Computed values

formula  space group  system  method  remark  result
CdAl4Sb4S  R3m  holes  r2SCAN + spin-orbit coupling  The undoped crystal's own electrons and holes change the coefficient by 10 μV/K or more up to 10¹⁸ per cm³ at 900 K, and the second set's often at heavier doping and lower temperature too. Those values hang on the gap, and on giving electrons and holes the same relaxation time. r2SCAN usually makes a gap too narrow. HSE06 gives these bands a gap of 1.14 eV  Seebeck coefficient (1e+18 cm⁻³ doping, 900 K) 483 μV K⁻¹; Seebeck coefficient (1e+19 cm⁻³ doping, 900 K) 327 μV K⁻¹; Seebeck coefficient (1e+20 cm⁻³ doping, 900 K) 166 μV K⁻¹; Seebeck coefficient (1e+21 cm⁻³ doping, 900 K) 77 μV K⁻¹
hexagonal perovskite Ba5Nb4O15  -  p-type carriers  r2SCAN + spin-orbit coupling  The holes are so heavy that they may hop rather than move in bands, which the calculation assumes  Seebeck coefficient (1e+18 cm⁻³ doping, 900 K) 842 μV K⁻¹; Seebeck coefficient (1e+19 cm⁻³ doping, 900 K) 644 μV K⁻¹; Seebeck coefficient (1e+20 cm⁻³ doping, 900 K) 445 μV K⁻¹; Seebeck coefficient (1e+21 cm⁻³ doping, 900 K) 245 μV K⁻¹
KNiIO6  P312  free carriers (electrons)  HSE06 + spin-orbit coupling  -  Seebeck coefficient (1e+18 cm⁻³ doping, 900 K) -826 μV K⁻¹; Seebeck coefficient (1e+19 cm⁻³ doping, 900 K) -627 μV K⁻¹; Seebeck coefficient (1e+20 cm⁻³ doping, 900 K) -429 μV K⁻¹; Seebeck coefficient (1e+21 cm⁻³ doping, 900 K) -229 μV K⁻¹
SnF3  Fm-3m  free carriers (electrons)  HSE06 + spin-orbit coupling  -  Seebeck coefficient (1e+18 cm⁻³ doping, 900 K) -669 μV K⁻¹; Seebeck coefficient (1e+19 cm⁻³ doping, 900 K) -471 μV K⁻¹; Seebeck coefficient (1e+20 cm⁻³ doping, 900 K) -276 μV K⁻¹; Seebeck coefficient (1e+21 cm⁻³ doping, 900 K) -107 μV K⁻¹
MgBeS2  I-42d  free carriers (electrons)  HSE06 + spin-orbit coupling  -  Seebeck coefficient (1e+18 cm⁻³ doping, 900 K) -525 μV K⁻¹; Seebeck coefficient (1e+19 cm⁻³ doping, 900 K) -329 μV K⁻¹; Seebeck coefficient (1e+20 cm⁻³ doping, 900 K) -154 μV K⁻¹
Cu2InBSe4  I-4  p-type carriers  r2SCAN + spin-orbit coupling  The undoped crystal's own electrons and holes change the coefficient by 10 μV/K or more up to 10¹⁸ per cm³ at 900 K, and the second set's often at heavier doping and lower temperature too. Those values hang on the gap, and on giving electrons and holes the same relaxation time. r2SCAN usually makes a gap too narrow. HSE06 gives these bands a gap of 1.63 eV  Seebeck coefficient (1e+18 cm⁻³ doping, 900 K) 435 μV K⁻¹; Seebeck coefficient (1e+19 cm⁻³ doping, 900 K) 580 μV K⁻¹; Seebeck coefficient (1e+20 cm⁻³ doping, 900 K) 388 μV K⁻¹; Seebeck coefficient (1e+21 cm⁻³ doping, 900 K) 198 μV K⁻¹
NaLi2AsO4  Pmn21  electrons  r2SCAN + spin-orbit coupling  -  Seebeck coefficient (1e+18 cm⁻³ doping, 900 K) -555 μV K⁻¹; Seebeck coefficient (1e+19 cm⁻³ doping, 900 K) -358 μV K⁻¹; Seebeck coefficient (1e+20 cm⁻³ doping, 900 K) -173 μV K⁻¹
Bi3TaO7  C2221  p-type carriers  r2SCAN + spin-orbit coupling  -  Seebeck coefficient (1e+18 cm⁻³ doping, 900 K) 798 μV K⁻¹; Seebeck coefficient (1e+19 cm⁻³ doping, 900 K) 599 μV K⁻¹; Seebeck coefficient (1e+20 cm⁻³ doping, 900 K) 401 μV K⁻¹; Seebeck coefficient (1e+21 cm⁻³ doping, 900 K) 202 μV K⁻¹
ordered BaTe0.2Se0.8  Immm  p-type carriers  HSE06 + spin-orbit coupling  -  Seebeck coefficient (1e+18 cm⁻³ doping, 900 K) 685 μV K⁻¹; Seebeck coefficient (1e+19 cm⁻³ doping, 900 K) 487 μV K⁻¹; Seebeck coefficient (1e+20 cm⁻³ doping, 900 K) 294 μV K⁻¹; Seebeck coefficient (1e+21 cm⁻³ doping, 900 K) 122 μV K⁻¹
orthorhombic Ca2Ge  -  p-type carriers  HSE06 + spin-orbit coupling  -  Seebeck coefficient (1e+18 cm⁻³ doping, 900 K) 226 μV K⁻¹; Seebeck coefficient (1e+19 cm⁻³ doping, 900 K) 383 μV K⁻¹; Seebeck coefficient (1e+20 cm⁻³ doping, 900 K) 204 μV K⁻¹; Seebeck coefficient (1e+21 cm⁻³ doping, 900 K) 72 μV K⁻¹
C3H11AlOSi  C2/c  p-type carriers  r2SCAN + spin-orbit coupling  The holes are so heavy that they may hop rather than move in bands, which the calculation assumes  Seebeck coefficient (1e+18 cm⁻³ doping, 900 K) 780 μV K⁻¹; Seebeck coefficient (1e+19 cm⁻³ doping, 900 K) 581 μV K⁻¹; Seebeck coefficient (1e+20 cm⁻³ doping, 900 K) 382 μV K⁻¹; Seebeck coefficient (1e+21 cm⁻³ doping, 900 K) 179 μV K⁻¹
α-TiNI  Pmmn  p-type carriers  HSE06 + spin-orbit coupling  -  Seebeck coefficient (1e+18 cm⁻³ doping, 900 K) 81 μV K⁻¹; Seebeck coefficient (1e+19 cm⁻³ doping, 900 K) 317 μV K⁻¹; Seebeck coefficient (1e+20 cm⁻³ doping, 900 K) 227 μV K⁻¹; Seebeck coefficient (1e+21 cm⁻³ doping, 900 K) 132 μV K⁻¹
L12 TiPt3  -  free carriers (electrons)  r2SCAN + spin-orbit coupling  The undoped crystal's own electrons and holes change the coefficient by 10 μV/K or more up to 10²¹ per cm³ at 300 K, up to 10²¹ at 600 K and up to 10²¹ at 900 K, and the second set's often at heavier doping and lower temperature too. Those values hang on the overlap, and on giving electrons and holes the same relaxation time. HSE06 gives these bands no gap  Seebeck coefficient (1e+18 cm⁻³ doping, 900 K) -20 μV K⁻¹; Seebeck coefficient (1e+19 cm⁻³ doping, 900 K) -20 μV K⁻¹; Seebeck coefficient (1e+20 cm⁻³ doping, 900 K) -21 μV K⁻¹; Seebeck coefficient (1e+21 cm⁻³ doping, 900 K) -34 μV K⁻¹
GeTa2O6  Cc  holes  HSE06 + spin-orbit coupling  -  Seebeck coefficient (1e+18 cm⁻³ doping, 900 K) 749 μV K⁻¹; Seebeck coefficient (1e+19 cm⁻³ doping, 900 K) 550 μV K⁻¹; Seebeck coefficient (1e+20 cm⁻³ doping, 900 K) 352 μV K⁻¹; Seebeck coefficient (1e+21 cm⁻³ doping, 900 K) 159 μV K⁻¹
AgInSnS4  Imma  free carriers (electrons)  HSE06 + spin-orbit coupling  -  Seebeck coefficient (1e+18 cm⁻³ doping, 900 K) -444 μV K⁻¹; Seebeck coefficient (1e+19 cm⁻³ doping, 900 K) -255 μV K⁻¹; Seebeck coefficient (1e+20 cm⁻³ doping, 900 K) -126 μV K⁻¹
Ca3ZnO4  Pmn21  electrons  HSE06 + spin-orbit coupling  -  Seebeck coefficient (1e+18 cm⁻³ doping, 900 K) -526 μV K⁻¹; Seebeck coefficient (1e+19 cm⁻³ doping, 900 K) -330 μV K⁻¹; Seebeck coefficient (1e+20 cm⁻³ doping, 900 K) -149 μV K⁻¹